Computed values

Within r²SCAN, Ca1 Mg2 Sn2 Sr1 (space group P-3m1) is found to have an EFG Vzz (Sr) of -0.84 ×10²¹ V/m², an asymmetry parameter η of the Sr EFG tensor of 0.00, an unsigned quadrupole coupling constant (QCC) of Sr of 6.21 MHz, a highest-frequency Sr NQR line of 1.03 MHz, an EFG Vzz (Ca) of 0.00 ×10²¹ V/m² and an EFG Vzz (Mg) of 1.88 ×10²¹ V/m².
Ca2 Ga3 Rh2 (space group C2/m) was studied in r²SCAN (remark: metallic, and in good metals electrons carry most of the heat), where its bulk/shear modulus ratio equals 2.09, its longitudinal sound velocity vL equals 4.62 km/s, its transverse speed of sound equals 2.49 km/s, its average sound velocity equals 2.78 km/s, its Debye temperature (ΘD) equals 308 K and its minimum lattice thermal conductivity equals 0.74 W/m·K.